Crystal; Method; Remark; Result
ZnₓCd₁₋ₓSe (x = 0.3125)/ZnₓMg₁₋ₓSe (x = 0.25) interface, pseudomorphic on InP(001); HSE06 with spin–orbit coupling; -; "CBM of the second layer relative to the first layer 0.883 eV; VBM of the first layer relative to the second layer 0.669 eV; computed band gap Eg of the first layer 1.556 eV; computed band gap Eg of the second layer 3.108 eV"
LaScO₃/LaₓBi₁₋ₓGaO₃ (x = 0.5) interface, pseudomorphic on KNbO₃(001); a dielectric-dependent hybrid with spin–orbit coupling; this method failed a lab check: barrier for electrons; CBM of the second layer relative to the first layer -1.462 eV
InₓGa₁₋ₓP (x = 0.3125)/GaAs₁₋ₓPₓ (x = 0.875) interface, pseudomorphic on AlP(001); HSE06 with spin–orbit coupling; -; "CBM of the second layer relative to the first layer 0.068 eV; VBM of the first layer relative to the second layer 0.048 eV; computed band gap Eg of the first layer 2.031 eV; computed band gap Eg of the second layer 2.147 eV"
MgS₁₋ₓTeₓ (x = 0.875)/CdSe₁₋ₓTeₓ (x = 0.75) interface, pseudomorphic on CdSe₀.₂₅Te₀.₇₅(110); HSE06 with spin–orbit coupling; -; "CBM of the second layer relative to the first layer -1.001 eV; VBM of the first layer relative to the second layer -0.560 eV; computed band gap Eg of the first layer 2.707 eV; computed band gap Eg of the second layer 1.146 eV"
AlₓGa₁₋ₓSb (x = 0.6875)/InₓGa₁₋ₓSb (x = 0.25) interface, pseudomorphic on GaSb(001); HSE06 with spin–orbit coupling; -; "CBM of the second layer relative to the first layer -0.561 eV; VBM of the first layer relative to the second layer -0.375 eV; computed band gap Eg of the first layer 1.335 eV; computed band gap Eg of the second layer 0.400 eV"
In₀.₃₁₂₅Al₀.₆₈₇₅As₀.₉₃₇₅P₀.₀₆₂₅/InAs₁₋ₓPₓ (x = 0.4375) interface, pseudomorphic on InP(110); HSE06 with spin–orbit coupling; -; "CBM of the second layer relative to the first layer -0.620 eV; VBM of the first layer relative to the second layer -0.233 eV; computed band gap Eg of the first layer 1.644 eV; computed band gap Eg of the second layer 0.791 eV"
BiYO₃/SrₓPb₁₋ₓHfO₃ (x = 0.5) interface, pseudomorphic on Sr₀.₅Pb₀.₅HfO₃(001); a dielectric-dependent hybrid with spin–orbit coupling; this method failed a lab check: barrier for electrons; CBM of the second layer relative to the first layer 0.437 eV
In0.1875Al0.8125Sb/In0.3125Ga0.6875Sb on In0.3125Ga0.6875Sb(001); HSE06 with spin–orbit coupling; -; "CBM of the second layer relative to the first layer -0.808 eV; VBM of the first layer relative to the second layer -0.380 eV; computed band gap Eg of the first layer 1.470 eV; computed band gap Eg of the second layer 0.282 eV"
Si₁₋ₓGeₓ (x = 0.125)/Ge interface, pseudomorphic on Si(001); HSE06 with spin–orbit coupling; -; "CBM of the second layer relative to the first layer 0.361 eV; VBM of the first layer relative to the second layer -0.928 eV; computed band gap Eg of the first layer 1.02 eV; computed band gap Eg of the second layer 0.455 eV"
Zn₀.₅₆₂₅Mg₀.₄₃₇₅S₀.₆₈₇₅Se₀.₃₁₂₅/ZnSe interface, pseudomorphic on ZnSe(001); HSE06 with spin–orbit coupling; -; "CBM of the second layer relative to the first layer -0.229 eV; VBM of the first layer relative to the second layer -0.701 eV; computed band gap Eg of the first layer 3.253 eV; computed band gap Eg of the second layer 2.323 eV"
Al0.5Ga0.5Sb/In0.875Al0.125As0.9375Sb0.0625 on InAs(001); HSE06 with spin–orbit coupling; -; "CBM of the second layer relative to the first layer -1.140 eV; VBM of the first layer relative to the second layer 0.394 eV; computed band gap Eg of the first layer 1.177 eV; computed band gap Eg of the second layer 0.432 eV"
In₀.₆₂₅Ga₀.₃₇₅As₀.₆₈₇₅P₀.₃₁₂₅/In₀.₇₅Ga₀.₂₅As₀.₈₁₂₅P₀.₁₈₇₅ interface, pseudomorphic on InP(001); HSE06 with spin–orbit coupling; -; "CBM of the second layer relative to the first layer -0.109 eV; VBM of the first layer relative to the second layer -0.071 eV; computed band gap Eg of the first layer 0.810 eV; computed band gap Eg of the second layer 0.630 eV"
In₀.₀₆₂₅Al₀.₃₇₅Ga₀.₅₆₂₅Sb/AlₓGa₁₋ₓSb (x = 0.4375) interface, pseudomorphic on GaSb(001); HSE06 with spin–orbit coupling; -; "CBM of the second layer relative to the first layer 0.0213 eV; VBM of the first layer relative to the second layer 0.0534 eV; computed band gap Eg of the first layer 1.04 eV; computed band gap Eg of the second layer 1.12 eV"
Al₀.₆₈₇₅Ga₀.₃₁₂₅As₀.₅P₀.₅/InₓAl₁₋ₓAs (x = 0.125) interface, pseudomorphic on GaAs(001); HSE06 with spin–orbit coupling; -; "CBM of the second layer relative to the first layer 0.105 eV; VBM of the first layer relative to the second layer -0.124 eV; computed band gap Eg of the first layer 1.887 eV; computed band gap Eg of the second layer 1.869 eV"
HgₓMg₁₋ₓS (x = 0.0625)/ZnS₁₋ₓSeₓ (x = 0.8125) interface, pseudomorphic on GaAs(001); HSE06 with spin–orbit coupling; -; "CBM of the second layer relative to the first layer -0.122 eV; VBM of the first layer relative to the second layer -1.289 eV; computed band gap Eg of the first layer 3.809 eV; computed band gap Eg of the second layer 2.399 eV"
In0.0625Al0.9375Sb/In0.8125Ga0.1875As on GaSb(001); HSE06 with spin–orbit coupling; -; "CBM of the second layer relative to the first layer -1.36 eV; VBM of the first layer relative to the second layer 0.178 eV; computed band gap Eg of the first layer 1.40 eV; computed band gap Eg of the second layer 0.221 eV"
Hg₀.₄₃₇₅Zn₀.₅₆₂₅S₀.₄₃₇₅Se₀.₅₆₂₅/MgS interface, pseudomorphic on MgS(001); HSE06 with spin–orbit coupling; -; "CBM of the second layer relative to the first layer 1.598 eV; VBM of the first layer relative to the second layer 1.681 eV; computed band gap Eg of the first layer 1.259 eV; computed band gap Eg of the second layer 4.539 eV"
Al0.6875Ga0.3125Sb/AlSb on AlSb(110); HSE06 with spin–orbit coupling; -; "CBM of the second layer relative to the first layer 0.056 eV; VBM of the first layer relative to the second layer 0.158 eV; computed band gap Eg of the first layer 1.329 eV; computed band gap Eg of the second layer 1.543 eV"
Cd₀.₅Mg₀.₅S₀.₆₂₅Se₀.₃₇₅/InP interface, pseudomorphic on InP(110); HSE06 with spin–orbit coupling; this method failed a lab check: barrier for electrons; CBM of the second layer relative to the first layer -0.185 eV
YScO₃/K₀.₅Na₀.₅Ta₀.₂₅Nb₀.₇₅O₃ interface, pseudomorphic on SrTiO₃(001); a dielectric-dependent hybrid with spin–orbit coupling; this method failed a lab check: barrier for electrons; CBM of the second layer relative to the first layer -3.427 eV
InₓGa₁₋ₓSb (x = 0.125)/GaSb interface, pseudomorphic on InAs(001); HSE06 with spin–orbit coupling; -; "CBM of the second layer relative to the first layer 0.0865 eV; VBM of the first layer relative to the second layer 0.0560 eV; computed band gap Eg of the first layer 0.468 eV; computed band gap Eg of the second layer 0.610 eV"
Hg₀.₃₁₂₅Zn₀.₄₃₇₅Cd₀.₂₅Se₀.₆₂₅Te₀.₃₇₅/CdSe₁₋ₓTeₓ (x = 0.125) interface, pseudomorphic on GaSb(001); HSE06 with spin–orbit coupling; -; "CBM of the second layer relative to the first layer 0.024 eV; VBM of the first layer relative to the second layer 0.317 eV; computed band gap Eg of the first layer 0.888 eV; computed band gap Eg of the second layer 1.229 eV"
AlₓGa₁₋ₓN (x = 0.125)/InₓAl₁₋ₓN (x = 0.1875) interface, pseudomorphic on GaN(0001); HSE06 with spin–orbit coupling; -; "CBM of the second layer relative to the first layer 0.158 eV; computed band gap Eg of the first layer 3.47 eV"
In₀.₇₅Al₀.₁₈₇₅Ga₀.₀₆₂₅P/InP interface, pseudomorphic on InP(001); HSE06 with spin–orbit coupling; -; "CBM of the second layer relative to the first layer -0.235 eV; VBM of the first layer relative to the second layer -0.016 eV; computed band gap Eg of the first layer 1.636 eV; computed band gap Eg of the second layer 1.384 eV"
ZnTe/ZnₓCd₁₋ₓTe (x = 0.8125) interface, pseudomorphic on GaSb(001); HSE06 with spin–orbit coupling; -; "CBM of the second layer relative to the first layer -0.145 eV; VBM of the first layer relative to the second layer -0.0211 eV; computed band gap Eg of the first layer 1.96 eV; computed band gap Eg of the second layer 1.79 eV"
GaAs/Al₀.₅Ga₀.₅P₀.₈₁₂₅Sb₀.₁₈₇₅ interface, pseudomorphic on GaAs(001); HSE06 with spin–orbit coupling; -; "CBM of the second layer relative to the first layer 0.045 eV; VBM of the first layer relative to the second layer 0.278 eV; computed band gap Eg of the first layer 1.304 eV; computed band gap Eg of the second layer 1.627 eV"
MgS/In0.3125Ga0.6875P on GaAs(110); HSE06 with spin–orbit coupling; this method failed a lab check: barrier for electrons; CBM of the second layer relative to the first layer -0.402 eV
In₀.₄₃₇₅Al₀.₅₆₂₅As₀.₁₂₅P₀.₈₇₅/In₀.₁₈₇₅Al₀.₅Ga₀.₃₁₂₅As₀.₃₇₅P₀.₆₂₅ interface, pseudomorphic on GaAs(001); HSE06 with spin–orbit coupling; -; "CBM of the second layer relative to the first layer 0.00756 eV; VBM of the first layer relative to the second layer -0.172 eV; computed band gap Eg of the first layer 2.11 eV; computed band gap Eg of the second layer 1.95 eV"
MgS0.5625Te0.4375/Zn0.125Cd0.875S0.4375Te0.5625 on ZnTe(001); HSE06 with spin–orbit coupling; -; "CBM of the second layer relative to the first layer -1.115 eV; VBM of the first layer relative to the second layer -0.537 eV; computed band gap Eg of the first layer 2.927 eV; computed band gap Eg of the second layer 1.275 eV"
InₓGa₁₋ₓP (x = 0.25)/InₓAl₁₋ₓP (x = 0.125) interface, pseudomorphic on In₀.₂₅Ga₀.₇₅P(001); HSE06 with spin–orbit coupling; -; "CBM of the second layer relative to the first layer -0.496 eV; VBM of the first layer relative to the second layer 0.465 eV; computed band gap Eg of the first layer 2.181 eV; computed band gap Eg of the second layer 2.149 eV"
In₀.₂₅Al₀.₂₅Ga₀.₅As/InₓAl₁₋ₓP (x = 0.625) interface, pseudomorphic on GaAs₀.₈₁₂₅Sb₀.₁₈₇₅(110); HSE06 with spin–orbit coupling; -; "CBM of the second layer relative to the first layer 0.321 eV; VBM of the first layer relative to the second layer 0.579 eV; computed band gap Eg of the first layer 1.337 eV; computed band gap Eg of the second layer 2.237 eV"
In0.8125Al0.1875As/In0.6875Al0.3125As0.9375Sb0.0625 on In0.875Al0.125As(001); HSE06 with spin–orbit coupling; -; "CBM of the second layer relative to the first layer 0.141 eV; VBM of the first layer relative to the second layer -0.0572 eV; computed band gap Eg of the first layer 0.676 eV; computed band gap Eg of the second layer 0.760 eV"